## Th2S3-type Ti2O3 in Pnma
r²SCAN+U results
vibrational Helmholtz free energy at 50 K: 74 meV/atom
vibrational Helmholtz free energy at 100 K: 73 meV/atom
vibrational Helmholtz free energy at 200 K: 68 meV/atom
vibrational Helmholtz free energy at 298 K: 57 meV/atom
vibrational Helmholtz free energy at 600 K: -13 meV/atom
vibrational Helmholtz free energy at 1000 K: -160 meV/atom

## K2Ni2(SO4)3 in P213
r²SCAN+U results
vibrational Helmholtz free energy at 50 K: 86 meV/atom
vibrational Helmholtz free energy at 100 K: 84 meV/atom
vibrational Helmholtz free energy at 200 K: 73 meV/atom
vibrational Helmholtz free energy at 298 K: 55 meV/atom
vibrational Helmholtz free energy at 600 K: -32 meV/atom
vibrational Helmholtz free energy at 1000 K: -199 meV/atom

## Gd2WO6 in P2/c
DFT-r2SCAN results
vibrational Helmholtz free energy at 50 K: 65 meV/atom
vibrational Helmholtz free energy at 100 K: 63 meV/atom
vibrational Helmholtz free energy at 200 K: 53 meV/atom
vibrational Helmholtz free energy at 298 K: 35 meV/atom
vibrational Helmholtz free energy at 600 K: -56 meV/atom
vibrational Helmholtz free energy at 1000 K: -231 meV/atom

## NaInSi2O6 in C2/c
DFT-r2SCAN results
vibrational Helmholtz free energy at 50 K: 85 meV/atom
vibrational Helmholtz free energy at 100 K: 84 meV/atom
vibrational Helmholtz free energy at 200 K: 76 meV/atom
vibrational Helmholtz free energy at 298 K: 62 meV/atom
vibrational Helmholtz free energy at 600 K: -13 meV/atom
vibrational Helmholtz free energy at 1000 K: -165 meV/atom

## InSiO3 in P-31m
DFT-r2SCAN results
vibrational Helmholtz free energy at 50 K: 86 meV/atom
vibrational Helmholtz free energy at 100 K: 85 meV/atom
vibrational Helmholtz free energy at 200 K: 78 meV/atom
vibrational Helmholtz free energy at 298 K: 66 meV/atom
vibrational Helmholtz free energy at 600 K: -5 meV/atom
vibrational Helmholtz free energy at 1000 K: -150 meV/atom

## CdBe4Te5 in I-4m2
r²SCAN+rVV10 results
vibrational Helmholtz free energy at 50 K: 44 meV/atom
vibrational Helmholtz free energy at 100 K: 40 meV/atom
vibrational Helmholtz free energy at 200 K: 22 meV/atom
vibrational Helmholtz free energy at 298 K: -5 meV/atom
vibrational Helmholtz free energy at 600 K: -129 meV/atom
vibrational Helmholtz free energy at 1000 K: -350 meV/atom

## Co3Al3Si in R-3m
DFT-r2SCAN results
vibrational Helmholtz free energy at 50 K: 49 meV/atom
vibrational Helmholtz free energy at 100 K: 47 meV/atom
vibrational Helmholtz free energy at 200 K: 37 meV/atom
vibrational Helmholtz free energy at 298 K: 18 meV/atom
vibrational Helmholtz free energy at 600 K: -80 meV/atom
vibrational Helmholtz free energy at 1000 K: -269 meV/atom

## LiZn(CO3)(OH) in Pmn21
DFT-r2SCAN results
vibrational Helmholtz free energy at 50 K: 123 meV/atom
vibrational Helmholtz free energy at 100 K: 121 meV/atom
vibrational Helmholtz free energy at 200 K: 114 meV/atom
vibrational Helmholtz free energy at 298 K: 100 meV/atom
vibrational Helmholtz free energy at 600 K: 29 meV/atom
vibrational Helmholtz free energy at 1000 K: -112 meV/atom

## Y3MnO6 in Cmc21
r²SCAN+U results
vibrational Helmholtz free energy at 50 K: 60 meV/atom
vibrational Helmholtz free energy at 100 K: 59 meV/atom
vibrational Helmholtz free energy at 200 K: 50 meV/atom
vibrational Helmholtz free energy at 298 K: 33 meV/atom
vibrational Helmholtz free energy at 600 K: -57 meV/atom
vibrational Helmholtz free energy at 1000 K: -231 meV/atom

## BiAs3Se6 in P21/m
r²SCAN+rVV10 results
vibrational Helmholtz free energy at 50 K: 22 meV/atom
vibrational Helmholtz free energy at 100 K: 15 meV/atom
vibrational Helmholtz free energy at 200 K: -12 meV/atom
vibrational Helmholtz free energy at 298 K: -50 meV/atom
vibrational Helmholtz free energy at 600 K: -211 meV/atom
vibrational Helmholtz free energy at 1000 K: -485 meV/atom

## BaMg2V2O8 in R-3
DFT-r2SCAN results
vibrational Helmholtz free energy at 50 K: 73 meV/atom
vibrational Helmholtz free energy at 100 K: 71 meV/atom
vibrational Helmholtz free energy at 200 K: 63 meV/atom
vibrational Helmholtz free energy at 298 K: 47 meV/atom
vibrational Helmholtz free energy at 600 K: -37 meV/atom
vibrational Helmholtz free energy at 1000 K: -202 meV/atom

## Zr9Mo4Co in P63/mmc
DFT-r2SCAN results
vibrational Helmholtz free energy at 50 K: 28 meV/atom
vibrational Helmholtz free energy at 100 K: 24 meV/atom
vibrational Helmholtz free energy at 200 K: 4 meV/atom
vibrational Helmholtz free energy at 298 K: -27 meV/atom
vibrational Helmholtz free energy at 600 K: -165 meV/atom
vibrational Helmholtz free energy at 1000 K: -409 meV/atom

## A15 Cr3Ge
DFT-r2SCAN results
vibrational Helmholtz free energy at 50 K: 40 meV/atom
vibrational Helmholtz free energy at 100 K: 38 meV/atom
vibrational Helmholtz free energy at 200 K: 26 meV/atom
vibrational Helmholtz free energy at 298 K: 3 meV/atom
vibrational Helmholtz free energy at 600 K: -108 meV/atom
vibrational Helmholtz free energy at 1000 K: -314 meV/atom

## CaN2 in I4/mmm
DFT-r2SCAN results
vibrational Helmholtz free energy at 50 K: 69 meV/atom
vibrational Helmholtz free energy at 100 K: 67 meV/atom
vibrational Helmholtz free energy at 200 K: 57 meV/atom
vibrational Helmholtz free energy at 298 K: 39 meV/atom
vibrational Helmholtz free energy at 600 K: -55 meV/atom
vibrational Helmholtz free energy at 1000 K: -234 meV/atom

## Ta5S8 in P63/mmc
DFT-r2SCAN results
vibrational Helmholtz free energy at 50 K: 46 meV/atom
vibrational Helmholtz free energy at 100 K: 44 meV/atom
vibrational Helmholtz free energy at 200 K: 32 meV/atom
vibrational Helmholtz free energy at 298 K: 10 meV/atom
vibrational Helmholtz free energy at 600 K: -97 meV/atom
vibrational Helmholtz free energy at 1000 K: -296 meV/atom

## NaEr(SO4)2 in P21/m
DFT-r2SCAN results
vibrational Helmholtz free energy at 50 K: 90 meV/atom
vibrational Helmholtz free energy at 100 K: 88 meV/atom
vibrational Helmholtz free energy at 200 K: 78 meV/atom
vibrational Helmholtz free energy at 298 K: 62 meV/atom
vibrational Helmholtz free energy at 600 K: -20 meV/atom
vibrational Helmholtz free energy at 1000 K: -180 meV/atom